Calculated properties

With r²SCAN, we obtain for Sr2DyNbO6 (P21/c) an electron–LO-phonon coupling constant α_e of 2.77, an electron polaron binding energy of 203 meV and an average energy of the polar longitudinal-optic modes of 70 meV.

Calculations on Pd2Pt3In2 (No. 12) with r²SCAN yield a calculated energy band gap of 0.00 eV.

Calculations on InPSeS3 (No. 1) with r²SCAN yield a refractive index n for polarisation along θ = 64° from z, φ = −130° from x of 2.330, a refractive index n for polarisation along θ = 79° from z, φ = 135° from x of 2.353 and a refractive index n for polarisation along θ = 29° from z, φ = 23° from x of 2.435.

Calculations on C18H26Lu2N2O20 (No. 2) with r2SCAN+rVV10 yield an elastic tensor component C24 of -1.9 GPa, an elastic tensor component C25 of -0.2 GPa, an elastic tensor component C26 of 4.6 GPa, an elastic tensor component C34 of -11.1 GPa, an elastic tensor component C35 of 15.1 GPa and an elastic tensor component C36 of -0.6 GPa.